DFT results

| Crystal | Space group | Method | Magnetic moment per formula unit [μB] |
|---|---|---|---|
| MoRbO₃F | P2 | r2SCAN | 0.00 |